{"compound": "monoclinic HfO2", "space_group": "P21/c", "system": "Y on Hf's site next to interstitial H", "method": "PBE0", "ε(0/+) − Ev [eV]": 0.65, "ε(2−/0) − Ev [eV]": 4.68}
{"compound": "phenacite-type germanium nitride", "system": "cerium on the germanium site", "method": "HSE06", "ε(0/+) − Ev [eV]": 0.36, "Ec − ε(0/+) [eV]": 3.34, "ε(−/0) − Ev [eV]": 3.10, "Ec − ε(−/0) [eV]": 0.60}
{"compound": "ordered CuGa0.5Al0.5Se2", "space_group": "I-42m, no. 121", "system": "v_Cu", "method": "r2SCAN with HSE06 band edges", "ε(−/0) − Ev [eV]": 0.08, "Ec − ε(−/0) [eV]": 1.29}
{"compound": "double perovskite Sr2InTaO6", "system": "v_O, site 4e at 0.33 0.23 0.04", "method": "HSE06", "remark": "further charges may be stable", "ε(+/2+) − Ev [eV]": 3.20, "Ec − ε(+/2+) [eV]": 2.65, "ε(0/+) − Ev [eV]": 3.22, "Ec − ε(0/+) [eV]": 2.63}
{"compound": "GeO", "space_group": "Pca2_1, no. 29", "system": "Cl_O", "method": "HSE06", "remark": "further charges may be stable", "ε(−/+) − Ev [eV]": 1.73, "Ec − ε(−/+) [eV]": 0.98}
{"compound": "ordered Mg0.25Hg0.25Zn0.5Se", "space_group": "I-42m, no. 121", "system": "Li_Hg", "method": "r2SCAN+rVV10 with HSE06 band edges", "remark": "further charges may be stable", "ε(−/0) − Ev [eV]": 0.23, "Ec − ε(−/0) [eV]": 1.75}
{"compound": "C14H14N12O6Zn", "space_group": "P-1", "system": "H vacancy, site 2i at 0.1 0.56 0.29", "method": "r2SCAN+rVV10 with HSE06 band edges", "ε(0/+) − Ev [eV]": 0.52, "Ec − ε(0/+) [eV]": 3.62, "ε(−/0) − Ev [eV]": 3.03, "Ec − ε(−/0) [eV]": 1.11}
{"compound": "Hf3ZrO8", "space_group": "P1", "system": "N on O's site, site 1a at 0.81 0.75 0.74", "method": "HSE06", "ε(2+/3+) − Ev [eV]": 1.20, "Ec − ε(2+/3+) [eV]": 4.58}
{"compound": "α-Al2O3", "space_group": "R-3c", "system": "C on Al's site", "method": "HSE06", "ε(2+/3+) − Ev [eV]": 0.26, "Ec − ε(2+/3+) [eV]": 7.85, "ε(+/2+) − Ev [eV]": 0.60, "Ec − ε(+/2+) [eV]": 7.51, "ε(0/+) − Ev [eV]": 4.75, "Ec − ε(0/+) [eV]": 3.36}
{"compound": "2H-AlN", "system": "(Y_Al + Li_Al) complex", "method": "HSE06", "remark": "the host may rearrange around Li_Al–Y_Al(+1)", "ε(−/+) − Ev [eV]": 1.13, "Ec − ε(−/+) [eV]": 4.47}
{"compound": "Mg2ZnSe2S", "space_group": "Cmc21", "system": "Er on Zn's site", "method": "r2SCAN with HSE06 band edges", "remark": "further charges may be stable; 4f levels left out", "ε(0/+) − Ev [eV]": 3.31, "Ec − ε(0/+) [eV]": 0.23}
{"compound": "MgPt3O6", "space_group": "Cmmm, no. 65", "system": "v_O, site 8p at 0.21 0.37 0", "method": "r2SCAN with HSE06 band edges", "ε(−/0) − Ev [eV]": 0.54, "Ec − ε(−/0) [eV]": 0.79}
{"compound": "alpha-quartz GeO2", "space_group": "P3_121, no. 152", "system": "O_i", "method": "HSE06", "remark": "further charges may be stable", "ε(0/2+) − Ev [eV]": 1.88, "Ec − ε(0/2+) [eV]": 3.58, "ε(2−/0) − Ev [eV]": 3.97, "Ec − ε(2−/0) [eV]": 1.49}
{"compound": "ordered CdSn0.5Si0.5As2", "space_group": "I-4, no. 82", "system": "C_As", "method": "r2SCAN+rVV10 with HSE06 band edges", "ε(−/0) − Ev [eV]": 0.02, "Ec − ε(−/0) [eV]": 0.90}
{"compound": "Cd3SiO5", "space_group": "P4/nmm, no. 129", "system": "v_O, site 2c at 0.25 0.25 0.89", "method": "r2SCAN with HSE06 band edges", "remark": "further charges may be stable", "ε(+/2+) − Ev [eV]": 1.93, "Ec − ε(+/2+) [eV]": 0.59, "ε(0/+) − Ev [eV]": 1.97, "Ec − ε(0/+) [eV]": 0.54}
{"compound": "Ba5Si2N6", "space_group": "P2_12_12_1, no. 19", "system": "H_i", "method": "r2SCAN with HSE06 band edges", "remark": "further charges may be stable", "ε(−/+) − Ev [eV]": 1.58, "Ec − ε(−/+) [eV]": 0.89}
{"compound": "LiBeP", "space_group": "P4/nmm, no. 129", "system": "P_i", "method": "r2SCAN with HSE06 band edges", "ε(−/+) − Ev [eV]": 0.78, "Ec − ε(−/+) [eV]": 0.99}
{"compound": "HfSiO4", "space_group": "I41/amd", "system": "Al on Si's site next to N on O's site", "method": "PBE0", "ε(2−/−) − Ev [eV]": 3.77}
{"compound": "nowackiite (Cu6Zn3As4S12)", "system": "H_i", "method": "HSE06", "ε(−/+) − Ev [eV]": 0.69, "Ec − ε(−/+) [eV]": 0.94}
{"compound": "Na3Ag3W2O6F6", "space_group": "R-3, no. 148", "system": "S_F", "method": "r2SCAN with HSE06 band edges", "remark": "further charges may be stable", "ε(−/0) − Ev [eV]": 1.71, "Ec − ε(−/0) [eV]": 2.31}
{"compound": "HfZrO4", "space_group": "Pc", "system": "Ga on Hf's site next to Ti on Hf's site, an ordered alloy", "method": "r²SCAN", "remark": "some electrons of Ga_Hf–Ti_Hf(-4) may be the host's own; the host may rearrange around Ga_Hf–Ti_Hf(-4)", "ε(4−/3−) − Ev [eV]": 4.79}
{"compound": "Tm6UO12", "space_group": "R-3, no. 148", "system": "v_Tm", "method": "r2SCAN with HSE06 band edges", "remark": "4f levels left out", "ε(3−/2−) − Ev [eV]": 2.00, "Ec − ε(3−/2−) [eV]": 1.72}
{"compound": "CuZn2InSe4", "space_group": "I-42m", "system": "Zn on Cu's site", "method": "HSE06", "ε(0/+) − Ev [eV]": 1.42, "Ec − ε(0/+) [eV]": 0.01}
{"compound": "MgHg2Se3", "space_group": "Imm2, no. 44", "system": "Nd_Hg", "method": "HSE06", "remark": "4f levels left out", "ε(0/+) − Ev [eV]": 0.97, "Ec − ε(0/+) [eV]": 0.00}
{"compound": "zinc-blende SiGe", "space_group": "F-43m", "system": "As on Si's site next to a vacancy of Ge, an ordered alloy", "method": "r²SCAN", "remark": "As_Si–v_Ge(+1) can rearrange into a lower defect; As_Si–v_Ge(0) can rearrange into a lower defect; at or just beyond a band edge in HSE06", "ε(0/+) − Ev [eV]": -0.06}
{"compound": "LiMg2InSe4", "space_group": "Pmn21", "system": "Zn on In's site", "method": "r2SCAN+rVV10 with HSE06 band edges", "remark": "further charges may be stable", "ε(−/0) − Ev [eV]": 0.91, "Ec − ε(−/0) [eV]": 2.20}
{"compound": "MgZn2O3", "space_group": "Imm2, no. 44", "system": "v_Mg", "method": "HSE06", "ε(0/2+) − Ev [eV]": 0.47, "Ec − ε(0/2+) [eV]": 2.73, "ε(−/0) − Ev [eV]": 1.14, "Ec − ε(−/0) [eV]": 2.07, "ε(2−/−) − Ev [eV]": 1.80, "Ec − ε(2−/−) [eV]": 1.41}
{"compound": "ScVO4", "space_group": "Cmcm, no. 63", "system": "Mg_Sc", "method": "HSE06", "ε(0/+) − Ev [eV]": 0.73, "Ec − ε(0/+) [eV]": 3.90, "ε(−/0) − Ev [eV]": 0.77, "Ec − ε(−/0) [eV]": 3.86}
{"compound": "MgCN2", "space_group": "R-3m, no. 166", "system": "O_N", "method": "DD-RSH-CAM", "remark": "further charges may be stable", "ε(−/+) − Ev [eV]": 4.10, "Ec − ε(−/+) [eV]": 2.63, "ε(2−/−) − Ev [eV]": 5.57, "Ec − ε(2−/−) [eV]": 1.17, "ε(3−/2−) − Ev [eV]": 5.99, "Ec − ε(3−/2−) [eV]": 0.75}
{"compound": "Th2O(PO4)2", "space_group": "Cmce", "system": "interstitial Li", "method": "r2SCAN with HSE06 band edges", "remark": "further charges may be stable", "ε(0/+) − Ev [eV]": 5.93, "Ec − ε(0/+) [eV]": 1.02}
{"compound": "TaRuAs", "space_group": "F-43m", "system": "Ge on As's site", "method": "HSE06", "ε(−/0) − Ev [eV]": 0.01, "Ec − ε(−/0) [eV]": 1.32}
{"compound": "MgAgSb", "space_group": "I-4c2", "system": "Li on Mg's site", "method": "HSE06", "ε(−/0) − Ev [eV]": 0.00, "Ec − ε(−/0) [eV]": 0.30}